{"compound": "zinc metatitanate (ZnTiO₃)", "space_group": "R3̄, no. 148", "system": "R3̄-ordered, unlike-pair fraction 38%", "method": "MACE-MPA-0 (machine-learned potential)", "total energy with respect to the R3̄ configuration with 25% unlike-atom pairs [meV atom⁻¹]": 28.31}